Calculated properties

Q: What does GGA-PBEsol give for ilmenite NiTiO3 (R-3)?
A: The unit cell volume (hexagonal axes, 30 atoms) is 294.2 Å³.

Task: estimate the PET-MAD-S 1.6 (machine-learned potential) result for rhombohedral La6MoO12 (R-3).
Answer: cell volume V (hexagonal axes) 908.8 Å³ and number of atoms in the cell 57

Q: What does r²SCAN+rVV10 give for chalcostibite-type CuSbSe2?
A: The conventional cell volume is 376.0 Å³ and the number of atoms in the cell is 16.

Task: estimate the r²SCAN+rVV10 result for triclinic YBiIrSe5 (P-1).
Answer: cell volume V 1701 Å³, number of formula units Z 8 and volume per atom 26.58 Å³

Q: What does r²SCAN+D3(BJ)-ATM give for C5H5ClIN (P21/m)?
A: The unit cell volume is 366.4 Å³ and the number of formula units Z is 2.

Q: What does r²SCANh give for rhombohedral In2AlRhS6 (R3)?
A: The unit cell volume (hexagonal axes, 30 atoms) is 578.1 Å³ and the volume per atom is 19.27 Å³.

Task: estimate the GGA-PBEsol result for cubic Mg2YAg (F-43m).
Answer: cell volume V (16 atoms) 345.5 Å³

Task: estimate the r²SCAN result for tetragonal CrCo (P4/mmm).
Answer: volume of the conventional unit cell 21.01 Å³ and number of formula units Z 1

Task: estimate the r²SCAN+U result for monoclinic Li2Cr3WO8 (Cc).
Answer: cell volume 562.2 Å³ and number of atoms in the cell 56

Task: estimate the r²SCAN result for Hf4NbN4 (I4/m).
Answer: cell volume 226.1 Å³, number of atoms in the cell 18 and volume per atom 12.56 Å³

Task: estimate the GGA-PBEsol result for orthorhombic Cr2Pd2AgAu3 (Fmmm).
Answer: cell volume (Z = 4) 499.0 Å³

Q: What does r²SCAN give for orthorhombic YCrSb3 (Pbcm)?
A: The unit cell volume (Z = 4) is 487.2 Å³ and the volume per atom is 24.36 Å³.